Computed values

Task: estimate the r2SCAN with HSE06 band edges result for carbon on the nitrogen site (CN) in Mg2ZnN2 (I4/mmm, no. 139).
Answer: zero-phonon line for hole capture in charge state -1 1.12 eV, relaxation energy for hole capture in charge state -1 0.33 eV, mean energy of the phonons coupled to hole capture by a centre of charge -1 45 meV, lower-bound estimate of the Huang–Rhys parameter S for hole trapping in charge state -1 7.4, classical hole capture barrier (q = -1) 0.46 eV and PL peak position for radiative hole capture by the -1 charge state 0.78 eV

Q: What does r2SCAN with HSE06 band edges give for O vacancy in Mg6CdZnO8 (P4/mmm) (site 2f at 0 0.5 0) (remark: further charges may be stable)?
A: The E_ZPL (electron capture, initial charge +1) is 2.07 eV, the lattice relaxation energy for electron capture by the +1 charge state is 1.02 eV, the mean energy of the phonons coupled to electron capture by a center of charge +1 is 47 meV, the lower bound on the electron–phonon coupling strength (Huang–Rhys S) for electron capture at defect charge +1 is 21.6, the classical electron capture barrier ΔEb (initial charge +1) is 0.28 eV and the emission peak energy for radiative electron capture in charge state +1 is 1.06 eV.

Task: estimate the r2SCAN with HSE06 band edges result for fluorine on the sulfur site (FS) in Ag2BeGeS4 (I-4, no. 82).
Answer: E_ZPL (electron capture, initial charge 0) 1.47 eV, lattice relaxation energy for electron capture by the 0 charge state 0.79 eV, mean energy of the phonons coupled to electron capture by a center of charge 0 32 meV, classical electron capture barrier ΔEb (initial charge 0) 0.15 eV, emission peak energy for radiative electron capture in charge state 0 0.68 eV and free-to-bound emission linewidth at 300 K (electron capture in charge state 0) 0.50 eV

Task: estimate the r2SCAN with HSE06 band edges result for C on N's site in Mg4ZrN4 (P-1) (site 2i at 0.5 0.8 0.9).
Answer: zero-phonon line for hole capture in charge state -1 1.33 eV, relaxation energy for hole capture in charge state -1 0.47 eV, mean energy of the phonons coupled to hole capture by a centre of charge -1 57 meV, lower-bound estimate of the Huang–Rhys parameter S for hole trapping in charge state -1 8.3 and classical hole capture barrier (q = -1) 0.39 eV

Q: What does r2SCAN with HSE06 band edges give for interstitial O in SbO2F (Cc)?
A: The zero-phonon line for hole capture in charge state 0 is 1.65 eV, the relaxation energy for hole capture in charge state 0 is 0.95 eV, the classical hole capture barrier (q = 0) is 0.13 eV and the PL peak position for radiative hole capture by the 0 charge state is 0.70 eV.

Q: What does r2SCAN with HSE06 band edges give for the yttrium self-interstitial (Y_i) in Y2MoO3(SeO3)3 (P-1, no. 2)?
A: The zero-phonon line for hole capture in charge state +2 is 2.13 eV and the relaxation energy for hole capture in charge state +2 is 1.99 eV.

Q: What does r2SCAN+rVV10 with HSE06 band edges give for the aluminum self-interstitial (Al_i) in Sr3Al2As4 (C2/c, no. 15)?
A: The zero-phonon line for hole capture in charge state +1 is 0.92 eV, the relaxation energy for hole capture in charge state +1 is 0.35 eV, the mean energy of the phonons coupled to hole capture by a centre of charge +1 is 22 meV, the lower-bound estimate of the Huang–Rhys parameter S for hole trapping in charge state +1 is 15.7, the classical hole capture barrier (q = +1) is 0.23 eV and the PL peak position for radiative hole capture by the +1 charge state is 0.57 eV.

Task: estimate the r2SCAN with HSE06 band edges result for europium on the yttrium site (EuY) in Y3ONS2 (C2/m, no. 12) (Wyckoff site 4i, x = 0.2, y = 0, z = 0.67).
Answer: zero-phonon line for hole capture in charge state -1 1.94 eV, relaxation energy for hole capture in charge state -1 0.43 eV, mean energy of the phonons coupled to hole capture by a centre of charge -1 46 meV, lower-bound estimate of the Huang–Rhys parameter S for hole trapping in charge state -1 9.3, classical hole capture barrier (q = -1) 1.34 eV and PL peak position for radiative hole capture by the -1 charge state 1.51 eV

Q: What does r2SCAN with HSE06 band edges give for P vacancy in BaSi2P2 (P42mc)?
A: The E_ZPL (electron capture, initial charge +1) is 0.77 eV, the lattice relaxation energy for electron capture by the +1 charge state is 0.30 eV, the mean energy of the phonons coupled to electron capture by a center of charge +1 is 24 meV, the lower bound on the electron–phonon coupling strength (Huang–Rhys S) for electron capture at defect charge +1 is 12.3, the classical electron capture barrier ΔEb (initial charge +1) is 0.19 eV and the emission peak energy for radiative electron capture in charge state +1 is 0.47 eV.

Q: What does r2SCAN with HSE06 band edges give for the indium self-interstitial (In_i) in wolframite InTaO4 (P2/c, no. 13) (remark: further charges may be stable)?
A: The zero-phonon line for hole capture in charge state +1 is 3.56 eV, the relaxation energy for hole capture in charge state +1 is 1.10 eV, the mean energy of the phonons coupled to hole capture by a centre of charge +1 is 61 meV, the lower-bound estimate of the Huang–Rhys parameter S for hole trapping in charge state +1 is 18.0, the classical hole capture barrier (q = +1) is 1.37 eV and the PL peak position for radiative hole capture by the +1 charge state is 2.45 eV.

Q: What does r2SCAN+rVV10 with HSE06 band edges give for antisite tellurium on the indium sublattice (TeIn) in ScInTe3 (Cmc21, no. 36)?
A: The zero-phonon line for hole capture in charge state -1 is 0.59 eV, the relaxation energy for hole capture in charge state -1 is 0.35 eV, the mean energy of the phonons coupled to hole capture by a centre of charge -1 is 12 meV, the lower-bound estimate of the Huang–Rhys parameter S for hole trapping in charge state -1 is 28.6 and the classical hole capture barrier (q = -1) is 0.04 eV.

Task: estimate the DD-RSH-CAM result for tungsten on the tantalum site (WTa) in Li2TaNbO6 (R3, no. 146).
Answer: zero-phonon line for hole capture in charge state 0 4.61 eV, relaxation energy for hole capture in charge state 0 1.12 eV, mean energy of the phonons coupled to hole capture by a centre of charge 0 90 meV, lower-bound estimate of the Huang–Rhys parameter S for hole trapping in charge state 0 12.5, classical hole capture barrier (q = 0) 2.74 eV and PL peak position for radiative hole capture by the 0 charge state 3.50 eV